Hf6C5N in C2/m by GGA-PBEsol -> E_form -1.18 eV atom⁻¹
TaPt2SSe5 in P3m1 by RPA@PBEsol (remark: doubtful: it includes the strain energy of another functional's geometry) -> E_form -0.53 eV atom⁻¹
Cu2FeTi3S8 in R-3m by r²SCAN -> E_form -1.14 eV atom⁻¹
LaCoGa3 in I4mm by r²SCAN -> E_form -0.50 eV atom⁻¹
Mg3Pd5Cu in I4mm by r²SCAN -> E_form -0.54 eV atom⁻¹
TiSn3C4 in R3m by GGA-PBEsol -> E_form 0.57 eV atom⁻¹
YMg4Al2 in Cmmm by r²SCAN -> E_form -0.14 eV atom⁻¹
AsSbTe3 in R-3m, statistically disordered mixed crystal by r2SCAN+rVV10 -> E_form -0.05 eV atom⁻¹
Ba3ZnPu2O9 in P-3m1 by r²SCAN -> E_form -2.94 eV atom⁻¹
YbPuGe2O7 in C2 by r2SCAN+U -> E_form -2.73 eV atom⁻¹
Sc3Mg2Pd4 in P-3m1 by r²SCAN -> E_form -0.71 eV atom⁻¹
MgAg4Au2 in P1 by r²SCAN -> E_form -0.17 eV atom⁻¹
NaZnP in P63/mmc by GGA-PBEsol -> E_form -0.41 eV atom⁻¹
CaBi2ScO6 in R3 by r²SCAN -> E_form -2.21 eV atom⁻¹
MgRu2Te5 in P21/c by r2SCAN+rVV10 -> E_form -0.51 eV atom⁻¹
HgGa2Po4 in I-4 by r2SCAN+rVV10 -> E_form -0.18 eV atom⁻¹
CsCuS in Cmcm by GGA-PBEsol -> E_form -0.77 eV atom⁻¹
SrGa2Al2 in P4/nmm by r²SCAN -> E_form -0.41 eV atom⁻¹
Cu2FeF6 in C2/c by HSE -> E_form -2.06 eV atom⁻¹
Li2InGaS4 in I-4 by r²SCAN -> E_form -1.16 eV atom⁻¹
NaLaSeS in C2/m by PET-OMat-S (machine-learned potential) -> E_form -1.81 eV atom⁻¹
YIn3O3 in P3 by r²SCAN -> E_form -2.00 eV atom⁻¹
Sc5Ag4Cd in P4/mmm by r2SCAN-L -> E_form -0.22 eV atom⁻¹
Fe0.733Co0.267Ti2S4 in C2/m, random alloy by r²SCAN (remark: One of its two starts of the spins gave no result, and may have been far lower, so its energies are only upper limits) -> E_form -1.33 eV atom⁻¹
SrLaCuTe3 in Pnma by r²SCAN -> E_form -1.48 eV atom⁻¹
MnZrO3 in R-3 by r2SCAN+U -> E_form -3.05 eV atom⁻¹
Ru3PtGa4 in R-3m by rMS-RPBEl (remark: doubtful: it includes the strain energy of another functional's geometry) -> E_form -0.47 eV atom⁻¹
ScHf2As in Cmcm by SevenNet-l3i5 (machine-learned potential) -> E_form -0.66 eV atom⁻¹
Ga5P4As in I-4m2 by GGA-PBEsol -> E_form -0.38 eV atom⁻¹
Ga5C in C2/m by r²SCAN -> E_form 0.40 eV atom⁻¹
MgGa2GeO6 in C2/c by r²SCAN -> E_form -2.10 eV atom⁻¹
Nb0.5W0.5S2 in R3m, statistically disordered mixed crystal by r2SCAN+rVV10 -> E_form -1.06 eV atom⁻¹